First-principles data

Heusler Co2MnGa (Fm-3m) | PET-OMat-S (machine-learned potential) | minimum optical phonon frequency ω_min at the Γ point (imaginary modes negative) 224.8 cm-1
Ti4Ag (I4/mmm) | SevenNet-l3i5 (machine-learned potential) | minimum optical phonon frequency ω_min at the Γ point (imaginary modes negative) 72.02 cm-1
La3Rh2In3 (No. 12) | PET-OMAD-S (machine-learned potential) | minimum optical phonon frequency ω_min at the Γ point (imaginary modes negative) 42.86 cm-1
MgMnC2O6 (No. 148), -1.5% biaxial strain in the (10-10) plane | PET-OMat-S (machine-learned potential) | minimum optical phonon frequency ω_min at the Γ point (imaginary modes negative) 171.1 cm-1